Computed values

Ru2IrCo (space group #156) was studied in MACE-MPA-0 (machine-learned potential), where its conventional cell volume (Z = 3) equals 160.9 Å³.

Within r2SCAN+U, Sr4Co3IO12 (space group R-3) is found to have a conventional cell volume (hexagonal axes, Z = 6) of 1480 Å³.

Pt3Tl (space group #221) was studied in DFT-PBEsol, where its conventional cell volume equals 65.78 Å³ and its number of formula units Z equals 1.

MgPd5As (space group P4/mmm) was studied in DFT (r2SCAN), where its conventional cell volume (Z = 1) equals 110.1 Å³.

MnCo2Pb (space group Fm-3m) was studied in DFT-PBEsol, where its conventional cell volume equals 216.3 Å³, its number of atoms in the cell equals 16 and its volume per atom equals 13.52 Å³.

L12-ordered CoPt3 was studied in SevenNet-0 (machine-learned potential), where its conventional cell volume (4 atoms) equals 58.87 Å³.

BaAl2ZrO6 (space group #155) was studied in DFT-PBE, where its conventional cell volume (hexagonal axes) equals 336.4 Å³ and its number of formula units Z equals 3.

Within hybrid DFT (HSE06), CsInBr2 (space group R-3m) is found to have a conventional cell volume (hexagonal axes) of 520.7 Å³ and a number of formula units Z of 3.

PaAuGe (space group #62) was studied in DFT (r2SCAN), where its conventional cell volume equals 250.8 Å³ and its number of formula units Z equals 4.

Within DFT (r2SCAN), Ru4CuAl5 (space group #123) is found to have a conventional cell volume of 132.1 Å³ and a number of atoms in the cell of 10.

Rb3ScF6 (space group Fm-3m) was studied in DFT (r2SCAN), where its conventional cell volume (40 atoms) equals 793.9 Å³.

GeSiO4 (space group #113) was studied in r2SCANh, where its conventional cell volume equals 368.6 Å³ and its number of formula units Z equals 4.

Within DFT-PBEsol, NaMoO3 (space group #167) is found to have a conventional cell volume (hexagonal axes) of 342.9 Å³ and a number of atoms in the cell of 30.

NbW2MoS5Te3 (space group #6) was studied in rev-vdW-DF2, where its conventional cell volume (Z = 1) equals 251.0 Å³.

Within SevenNet-l3i5 (machine-learned potential), AlB2P2As (space group #119) is found to have a conventional cell volume (Z = 2) of 176.6 Å³ and a volume per atom of 14.72 Å³.

ordered KBr0.75Cl0.25 (space group #229) was studied in DFT-PBE, where its conventional cell volume (16 atoms) equals 508.4 Å³.

half-Heusler MgPtSb was studied in r2SCAN-L, where its conventional cell volume (12 atoms) equals 251.6 Å³ and its volume per atom equals 20.97 Å³.

K3Zn2HgSb3 (space group #155) was studied in PET-OMat-S (machine-learned potential), where its conventional cell volume (hexagonal axes, 27 atoms) equals 921.0 Å³ and its volume per atom equals 34.11 Å³.

Ti2CuAl2 (space group #107) was studied in EAM (force field), where its conventional cell volume (Z = 2) equals 162.8 Å³.

La2Zr2O5Te2 (space group #139) was studied in SevenNet-0 (machine-learned potential), where its conventional cell volume equals 454.9 Å³, its number of formula units Z equals 2 and its volume per atom equals 20.68 Å³.

Hg2GaBC2 (space group #187) was studied in DFT-PBEsol, where its conventional cell volume equals 91.36 Å³ and its number of formula units Z equals 1.

In5GaSb6 (space group #21) was studied in PET-MAD-S 1.6 (machine-learned potential), where its conventional cell volume (Z = 2) equals 814.0 Å³.

La12PdAuIn4 (space group #189) was studied in optPBE-vdW, where its conventional cell volume (18 atoms) equals 581.3 Å³.

Within PBEsol+U, Cd3BeS2Se2 (space group #156) is found to have a conventional cell volume (Z = 1) of 189.2 Å³.

CsBeBN2 (space group #26) was studied in r2SCAN+rVV10, where its conventional cell volume equals 144.6 Å³, its number of atoms in the cell equals 10 and its volume per atom equals 14.46 Å³.

Mg2Sb2O7 (space group #12) was studied in optB88-vdW, where its conventional cell volume (22 atoms) equals 311.1 Å³.

Within DFT (r2SCAN), AlGaS3 (space group #25) is found to have a conventional cell volume (10 atoms) of 219.3 Å³.

Within SevenNet-0 (machine-learned potential), Ta2V3W (space group #166) is found to have a conventional cell volume (hexagonal axes, Z = 3) of 283.3 Å³.

Nb5Mo3 (space group #123) was studied in DFT (r2SCAN), where its conventional cell volume equals 135.9 Å³ and its number of atoms in the cell equals 8.

Within DFT-PBE, ordered Sc0.5In0.25Ga0.25N (space group #139) is found to have a conventional cell volume of 185.0 Å³, a number of atoms in the cell of 16 and a volume per atom of 11.56 Å³.

ordered In0.25Ga0.75N (space group #115) was studied in PET-MAD-S 1.6 (machine-learned potential), where its conventional cell volume (8 atoms) equals 98.72 Å³.

Ag5Pd3 (space group #10) was studied in HSE03, where its conventional cell volume equals 132.5 Å³ and its number of formula units Z equals 1.